DFT results

## InGa$_{2}$Te$_{3}$ (space group C2/m)
r²SCAN+rVV10 results
E_above_hull: 18 meV per atom
cohesion energy: 3.11 eV atom⁻¹
crystal density: 5.48 g/cm^3
formation enthalpy with spin-orbit coupling: -0.400 eV atom⁻¹

## MgZn(TeO3)2 (space group C2/c)
r²SCAN results
E_above_hull: 81 meV per atom
cohesion energy: 4.02 eV atom⁻¹
crystal density: 5.10 g/cm^3
formation enthalpy with spin-orbit coupling: -1.536 eV atom⁻¹